| formula | space group | case | functional | remark | result |
|---|---|---|---|---|---|
| GaPSiSe | P3m1 | on the lattice of GaPSiS | HSEsol | - | calculated energy band gap 1.03 eV |
| Ni6HfGe6 | P6/mmm, No. 191 | +0.75% biaxial strain in the (0001) plane | PBEsol | - | calculated energy band gap 0.00 eV |
| TiNbSiOx glass (Ti:Nb:Si = 49:37:14) | - | - | r2SCAN with HSE06's shift | a learned potential made the glass | calculated optical band gap (Tauc) 4.101 eV; n(633 nm) 2.179 |
| wurtzite AlN | P63mc | O on N's site next to S on N's site | r2SCAN | at or just beyond a band edge in HSE06 | acceptor ionization energy (0/−) 5.12 eV |
| Al3GaN4 | Pm, No. 6 | - | r2SCAN | - | elastic modulus c44 129 GPa; elastic modulus c55 114 GPa; elastic modulus c66 114 GPa; elastic modulus c15 0.0 GPa; elastic modulus c25 -1.2 GPa; elastic modulus c35 0.7 GPa |
| orthorhombic LuLaO3 | - | missing O atom (v(O)), site 4c at 0.45 0.25 0.62 | r2SCAN with HSE06 band edges | further charges may be stable | ZPL of the conduction-band-to-defect transition (initial charge state +2) 3.28 eV; relaxation energy E_rel (electron capture, initial charge +2) 0.81 eV; ⟨ħω⟩ (e⁻ capture, initial q = +2) 49 meV; HR factor S, lower limit (e⁻ capture, charge state +2) 16.7; classical ΔEb for nonradiative electron capture at charge +2 1.88 eV; peak emission energy Eem for electron capture at charge +2 (if radiative) 2.47 eV |
| Ir3RhTi4 | I4/mmm, No. 139 | - | r2SCAN | - | resistivity × MFP, worst axis 9.39 ×10⁻¹⁶ Ω m² |
| NiPdFe3Mn | Pm, No. 6 | - | PBEsol | doubtful | cell volume per atom 11.6 Å^3/atom |